First-principles data

| Formula | Symmetry | Case | Theory | Remark | Result |
|---|---|---|---|---|---|
| GaRuMg | I4mm | - | HISS | without LO-TO splitting | highest Γ-point phonon frequency 335 cm^-1 |
| In2Sr3Li | P-3m1 | - | r2SCAN | - | D(E_F) 0.55 per eV per atom |
| Pb3RaF8 | I4/mmm | - | r²SCAN with spin–orbit coupling | - | hole-band spin splitting 0.00 meV; k-linear spin-splitting coefficient of the valence band 0.00 eV Å; spin splitting Δ_CB 0.00 meV; spin-splitting coefficient α_CB 0.00 eV Å |
| sigma-AlTa2 | - | (001) surface plane, half a layer of Ta termination above Ta6Al5 | r2SCAN | - | mean tensile surface stress (τ_11 + τ_22)/2 1.8 N/m |
| EuAuIn4 | Cmcm | - | r2SCAN | - | electron occupation of the 5s subshell per indium atom 1.1; In 5s-band center vs. E_F (occupied states) -5.58 eV; electron occupation of the 5p subshell per indium atom 2.0; In 5p-band center vs. E_F (occupied states) -3.29 eV |
| AlGa2B2P5 | R3m | uniaxially strained by +2% along [0001] | PBEsol | - | m_e* 0.37 m₀ |
| CaSrBa2S4 | P2/m | uniaxially strained by +0.75% along [100] | HSE06 | - | maximum first-shell S–neighbour separation r_max 3.187 Å; mean ε_trans -0.198 % |
| Zn2MoO7Te | P2_1 | - | vdW-DF-cx | - | formation energy -1.59 eV atom⁻¹ |